Calculations on Mn2 Pd1 Zn1 [P4/mmm, tetragonal] with GGA-PBE (remark: not the ground state) yield a unit cell volume of 58.69 Å³ and a number of atoms in the cell of 4.
Calculations on Ag2 Ba2 Co1 O2 Se2 [I4/mmm, tetragonal] with r²SCAN yield a volume of the unit cell of 360.9 Å³, a number of atoms in the cell of 18 and a volume per atom of 20.05 Å³.
Calculations on Ga2 N1 Sb1 [P3m1, trigonal] with LDA yield a unit-cell volume (12 atoms) of 212.7 Å³ and a volume per atom of 17.73 Å³.
With PET-OMat-S (machine-learned potential), we obtain for Y2S2Te [Immm] a volume of the unit cell of 304.4 Å³ and a number of atoms in the cell of 10.
With r²SCAN, we obtain for Hf3NbC4 [Cmmm] a volume of the conventional unit cell (Z = 2) of 194.2 Å³.
With PBE+U, we obtain for NaFe2Ge3O9 [P-1] a unit cell volume (Z = 2) of 389.1 Å³.
Calculations on B4 Lu1 Ni1 [Cmmm, orthorhombic] with GGA-PBE yield a conventional cell volume (Z = 4) of 223.0 Å³ and a volume per atom of 9.290 Å³.
With PET-OMAD-S (machine-learned potential), we obtain for Ga3 La1 [Pmmn, orthorhombic] a conventional cell volume (8 atoms) of 164.5 Å³.
Calculations on Hf4 Lu3 Nb3 O20 [P-1, triclinic] with GGA-PBEsol yield a unit cell volume (Z = 2) of 685.2 Å³.
Calculations on Li2 Sn1 Te4 Zn1 [I-4, tetragonal] with r2SCAN+rVV10 yield a unit cell volume (16 atoms) of 494.7 Å³.
With PET-OMat-S (machine-learned potential), we obtain for LiLu2ZnIn2 [P-6m2] a conventional cell volume (Z = 1) of 132.9 Å³.
Calculations on Mo4 Ta1 W2 [I4mm, tetragonal] with PET-MAD-S 1.6 (machine-learned potential) yield a conventional cell volume of 225.7 Å³, a number of atoms in the cell of 14 and a volume per atom of 16.12 Å³.